tetragonal BaMgAlSn2 in I-4m2, #119 was studied in r2SCAN meta-GGA, where its Vzz(Sn) equals -18.1 ×10²¹ V/m² and its quadrupole asymmetry parameter for tin equals 0.68.
orthorhombic BaAuSb2 in Cmcm, #63 was studied in r2SCAN+rVV10, where its Vzz(Ba) equals 2.08 ×10²¹ V/m², its quadrupole asymmetry parameter for barium equals 0.19, its Ba quadrupolar coupling constant CQ (absolute value) equals 11.9 MHz and its max. NQR freq. (Ba) equals 5.97 MHz.
Within r2SCAN meta-GGA, orthorhombic La2(CN2)NI in Cmmm, #65 is found to have a Vzz(C) of -3.95 ×10²¹ V/m², a quadrupole asymmetry parameter for carbon of 0.02, a Vzz(I) of 1.29 ×10²¹ V/m², a quadrupole asymmetry parameter for iodine of 0.29, an I quadrupolar coupling constant CQ (absolute value) of 21.5 MHz and a max. NQR freq. (I) of 6.35 MHz.
Within r2SCAN+rVV10, rhombohedral Ra3MnThS6 in R-3c, #167 is found to have a Vzz(Ra) of 13.6 ×10²¹ V/m², a quadrupole asymmetry parameter for radium of 0.14, a Vzz(Mn) of -0.71 ×10²¹ V/m², a quadrupole asymmetry parameter for manganese of 0.00, a Mn quadrupolar coupling constant CQ (absolute value) of 5.69 MHz and a max. NQR freq. (Mn) of 1.71 MHz.
orthorhombic TaRhPt2 in Amm2, #38 was studied in r2SCAN meta-GGA, where its Vzz(Rh) equals 3.95 ×10²¹ V/m² and its quadrupole asymmetry parameter for rhodium equals 0.20.
Within r2SCAN+rVV10, Pt3GaO8 in R-3m is found to have a Vzz(Ga) of 6.79 ×10²¹ V/m², a quadrupole asymmetry parameter for gallium of 0.00, a Ga quadrupolar coupling constant CQ (absolute value) of 28.1 MHz and a max. NQR freq. (Ga) of 14.0 MHz.
monoclinic Ca2Ag3Zn in Cm, #8 was studied in r2SCAN meta-GGA, where its Vzz(Zn) equals 3.12 ×10²¹ V/m², its quadrupole asymmetry parameter for zinc equals 0.02, its Zn quadrupolar coupling constant CQ (absolute value) equals 9.20 MHz and its max. NQR freq. (Zn) equals 2.76 MHz.
Within r2SCAN meta-GGA, tetragonal RuPtGa2 in P4/mmm, #123 is found to have a Vzz(Ru) of 1.77 ×10²¹ V/m², a quadrupole asymmetry parameter for ruthenium of 0.00, a Ru quadrupolar coupling constant CQ (absolute value) of 19.7 MHz, a max. NQR freq. (Ru) of 5.91 MHz, a Vzz(Ga) of 1.87 ×10²¹ V/m² and a quadrupole asymmetry parameter for gallium of 0.00.
Cs3HgCd2Br9 in P-3m1 was studied in r2SCAN+rVV10, where its Vzz(Cd) equals 0.082 ×10²¹ V/m² and its quadrupole asymmetry parameter for cadmium equals 0.00.
Within r2SCAN+rVV10, RhGe2Te2Se2 in C2/m is found to have a Vzz(Rh) of 3.92 ×10²¹ V/m², a quadrupole asymmetry parameter for rhodium of 0.08, a Vzz(Ge) of -11.0 ×10²¹ V/m², a quadrupole asymmetry parameter for germanium of 0.12, a Ge quadrupolar coupling constant CQ (absolute value) of 52.3 MHz and a max. NQR freq. (Ge) of 8.71 MHz.
Within r2SCAN+rVV10, tetragonal Ba2CuAuN in P4/mmm, #123 is found to have a Vzz(Ba) of -29.4 ×10²¹ V/m², a quadrupole asymmetry parameter for barium of 0.47, a Ba quadrupolar coupling constant CQ (absolute value) of 168 MHz, a max. NQR freq. (Ba) of 86.8 MHz, a Vzz(Cu) of -8.63 ×10²¹ V/m² and a quadrupole asymmetry parameter for copper of 0.00.
Within r2SCAN meta-GGA, monoclinic NiVSe2 in P21/m, #11 is found to have a Vzz(Ni) of 1.78 ×10²¹ V/m², a quadrupole asymmetry parameter for nickel of 0.29, a Ni quadrupolar coupling constant CQ (absolute value) of 6.96 MHz, a max. NQR freq. (Ni) of 3.53 MHz, a Vzz(V) of -1.71 ×10²¹ V/m² and a quadrupole asymmetry parameter for vanadium of 0.62.
Within r2SCAN meta-GGA, orthorhombic Sr4CuGa3 in Pmm2, #25 is found to have a Vzz(Cu) of -4.30 ×10²¹ V/m², a quadrupole asymmetry parameter for copper of 0.08, a Cu quadrupolar coupling constant CQ (absolute value) of 22.9 MHz and a max. NQR freq. (Cu) of 11.5 MHz.
Within r2SCAN+rVV10, monoclinic Cm(NO3)(OH)2 in P21, #4 is found to have a Vzz(N) of -0.79 ×10²¹ V/m², a quadrupole asymmetry parameter for nitrogen of 0.87, a N quadrupolar coupling constant CQ (absolute value) of 0.391 MHz and a max. NQR freq. (N) of 0.379 MHz.
hexagonal Ta4GaC2P in P-6m2, #187 was studied in r2SCAN meta-GGA, where its Vzz(Ga) equals -12.9 ×10²¹ V/m², its quadrupole asymmetry parameter for gallium equals 0.00, its Ga quadrupolar coupling constant CQ (absolute value) equals 53.3 MHz, its max. NQR freq. (Ga) equals 26.7 MHz, its Vzz(C) equals 0.20 ×10²¹ V/m² and its quadrupole asymmetry parameter for carbon equals 0.00.
Within r2SCAN meta-GGA, tetragonal Fe2GaSi in P4/mmm, #123 is found to have a Vzz(Fe) of 0.80 ×10²¹ V/m², a quadrupole asymmetry parameter for iron of 0.00, a Vzz(Ga) of 1.13 ×10²¹ V/m², a quadrupole asymmetry parameter for gallium of 0.00, a Ga quadrupolar coupling constant CQ (absolute value) of 4.69 MHz and a max. NQR freq. (Ga) of 2.34 MHz.